First-principles data

Formula	Symmetry	Functional	Remark	Result
CaAg4MgO4	#4	DFT (r2SCAN)	-	unit-cell volume (20 atoms) 313.0 Å³
Ge3Si	#166	DFT (PBEsol)	-	unit-cell volume (hexagonal axes) 528.9 Å³; number of formula units Z 6
In4GeO8	#12	DFT (PBEsol)	-	cell volume 345.0 Å³; number of formula units Z 2; volume per atom 13.27 Å³
Cu6MgS6	#166	DFT (r2SCAN)	-	unit cell volume (hexagonal axes, Z = 3) 643.9 Å³; volume per atom 16.51 Å³
β-sodium azide	-	r2SCAN+rVV10	-	volume of the conventional unit cell (hexagonal axes, Z = 3) 166.5 Å³
Rh2B3	#194	MACE-MPA-0 (machine-learned potential)	doubtful: it relaxed to a cell whose proportions differ from the given one's by over 8%	conventional cell volume 96.94 Å³; number of formula units Z 2
Cd2SeTe	#166	DFT (LDA)	-	volume of the conventional unit cell (hexagonal axes) 290.8 Å³; number of formula units Z 3
Ra2VCl6	#14	r2SCAN+U+rVV10	-	volume of the conventional unit cell (Z = 2) 474.3 Å³; volume per atom 26.35 Å³